Simulation summary

* ω-elemental iron (Fe): r2SCAN energy above the convex hull 144 meV atom⁻¹, atomisation energy per atom 4.52 eV atom⁻¹, total DOS at the Fermi energy 0.66 per eV per atom, unenhanced Sommerfeld coefficient γ 1.55 mJ/(mol K²), crystal density 7.55 g/cm3; vs measured: Fe (Im-3m): Sommerfeld coefficient 4.98 mJ/(mol K²) (low temperature, low-temperature heat capacity); Fe (bcc, Im-3m): cohesive energy 4.28 eV per atom (extrapolated to 0 K); Fe (cubic): density 7.87 g/cm³
* Al3Ca4Sn (Pmm2, orthorhombic): r2SCAN energy above the convex hull 97 meV atom⁻¹, atomisation energy per atom 3.20 eV atom⁻¹, total DOS at the Fermi energy 0.52 per eV per atom, unenhanced Sommerfeld coefficient γ 9.84 mJ/(mol K²), crystal density 2.57 g/cm3, ΔHf (incl. SOC) -0.400 eV atom⁻¹
* As2CaPd4 (Cmmm, orthorhombic): r2SCAN energy above the convex hull 49 meV atom⁻¹, atomisation energy per atom 4.12 eV atom⁻¹, total DOS at the Fermi energy 0.39 per eV per atom, unenhanced Sommerfeld coefficient γ 6.37 mJ/(mol K²), crystal density 8.21 g/cm3
* AuNiS2 (R-3m, rhombohedral): r2SCAN energy above the convex hull 0.0 meV atom⁻¹, atomisation energy per atom 3.83 eV atom⁻¹, total DOS at the Fermi energy 0.38 per eV per atom, unenhanced Sommerfeld coefficient γ 3.64 mJ/(mol K²), crystal density 7.54 g/cm3, ΔHf (incl. SOC) -0.331 eV atom⁻¹
* Cr2FePd8 (C2/m): r2SCAN energy above the convex hull 19 meV atom⁻¹, atomisation energy per atom 4.18 eV atom⁻¹, total DOS at the Fermi energy 0.79 per eV per atom, unenhanced Sommerfeld coefficient γ 20.5 mJ/(mol K²), crystal density 10.46 g/cm3
* Mo2V7W2 (C2/m, monoclinic): r2SCAN energy above the convex hull 6 meV atom⁻¹, atomisation energy per atom 5.53 eV atom⁻¹, total DOS at the Fermi energy 0.97 per eV per atom, unenhanced Sommerfeld coefficient γ 25.2 mJ/(mol K²), crystal density 9.77 g/cm3, ΔHf (incl. SOC) -0.078 eV atom⁻¹
* PtRh2Ti (P4/mmm, tetragonal): r2SCAN energy above the convex hull 0.0 meV atom⁻¹, atomisation energy per atom 6.13 eV atom⁻¹, total DOS at the Fermi energy 0.52 per eV per atom, unenhanced Sommerfeld coefficient γ 4.92 mJ/(mol K²), crystal density 13.08 g/cm3, ΔHf (incl. SOC) -0.814 eV atom⁻¹
* GeSiTe3 (P-31m, trigonal): r2SCAN+rVV10 energy above the convex hull 10 meV atom⁻¹, atomisation energy per atom 3.34 eV atom⁻¹, total DOS at the Fermi energy 0.46 per eV per atom, unenhanced Sommerfeld coefficient γ 5.45 mJ/(mol K²), crystal density 5.54 g/cm3, ΔHf (incl. SOC) -0.064 eV atom⁻¹